double perovskite IrCoLa₂O₆ was studied in r²SCAN, where its magnitude of the spin contribution to the cobalt magnetic moment in the presence of SOC equals 2.59 μ_B.

hexagonal MoMnSe₄ (No. 187) was studied in r²SCAN, where its Curie–Weiss temperature equals -1060 K.

Within HSE06 + spin-orbit coupling, valence-band holes in coloradoite (HgTe) is found to have an absolute Seebeck coefficient S(T = 300 K) at doping level N = 1e+18 cm⁻³ of -22 uV/K, an absolute Seebeck coefficient S(T = 300 K) at doping level N = 1e+19 cm⁻³ of 160 uV/K and an absolute Seebeck coefficient S(T = 300 K) at doping level N = 1e+20 cm⁻³ of 78 uV/K.

Within r²SCAN, Zr3W on amorphous Al2O3 (remark: a learned potential made the glass; this method failed a lab check: effective work function on HfO₂) is found to have a WF_eff of 3.526 eV.

Within r2SCAN+rVV10, Sr3ZnGa (Cmcm) is found to have a theoretical band gap of 0.00 eV.

orthorhombic Ga₄LaSr₂ (No. 71) was studied in r²SCAN, where its DOS at EF equals 0.55 per eV per atom.

orthorhombic SnH₃BrClF (No. 62) was studied in HSE06+D3(BJ), where its bulk elastic modulus equals 4 GPa.

Na4V2O7 (C2/m) was studied in r²SCAN, where its electron effective mass along the b axis equals 3.1 m_e, its me* at 9° from the (100) plane normal equals 6.5 m_e and its conduction-band effective mass at 9° from the c axis equals 22 m_e.

Valence-band holes in chalcopyrite AlAgS₂ was studied in r2SCAN + spin-orbit coupling, where its absolute Seebeck coefficient S(T = 900 K) at doping level N = 1e+18 cm⁻³ equals 822 uV/K, its absolute Seebeck coefficient S(T = 900 K) at doping level N = 1e+19 cm⁻³ equals 624 uV/K, its absolute Seebeck coefficient S(T = 900 K) at doping level N = 1e+20 cm⁻³ equals 426 uV/K and its absolute Seebeck coefficient S(T = 900 K) at doping level N = 1e+21 cm⁻³ equals 225 uV/K.

orthorhombic V₂O₃F (No. 63) was studied in HSE06, where its maximum magnitude of the atomic-sphere moment μ(V) equals 1.48 μ_B.

Within r²SCAN, orthorhombic BeTl₂F₄ (No. 62) is found to have a single-axis rms displacement u_rms (Tl, 298 K) of 0.180 Å, a single-axis rms displacement u_rms (Be, 298 K) of 0.145 Å and a single-axis rms displacement u_rms (F, 298 K) of 0.208 Å.

Within r²SCAN, tetragonal Zn₄Ni (No. 87) is found to have a ρ × λ (worst axis) of 12.6 ×10⁻¹⁶ Ω m².

orthorhombic Ga₆Ag₂Ca (No. 71) was studied in r²SCAN, where its silver 4d occupation number per atom equals 9.7, its mean energy of the filled silver 4d states measured from the Fermi level equals -5.35 eV, its gallium 4s occupation number per atom equals 1.1, its mean energy of the filled gallium 4s states measured from the Fermi level equals -6.75 eV, its gallium 4p occupation number per atom equals 2.3 and its mean energy of the filled gallium 4p states measured from the Fermi level equals -3.38 eV.

tetragonal Ga₄In₅Cd (No. 123) was studied in r²SCAN, where its gallium 4s occupation number per atom equals 1.4, its mean energy of the filled gallium 4s states measured from the Fermi level equals -4.94 eV, its gallium 4p occupation number per atom equals 1.7 and its mean energy of the filled gallium 4p states measured from the Fermi level equals -3.80 eV.

monoclinic C₂₂H₁₈N₄O₆S₂ (No. 14) (uniaxial [100] strain of +1.5%) was studied in r2SCAN+D3(BJ)-ATM (remark: doubtful), where its hole eff. mass (directional harmonic avg.) equals 4.868 m_e.

hexagonal Co (0001) (No. 191) (thickness t = 11.2 Å) was studied in PBEsol, where its near-Fermi-level density of states (DOS, window half-width ≈ 0.2 eV) equals 1.091 states/eV per atom, its spin polarisation in the vicinity of the Fermi level equals -70.01 %, its maximum local spin moment equals 1.716 μ_B and its orbital part of the moment on the most strongly magnetic element equals 0.062 μ_B.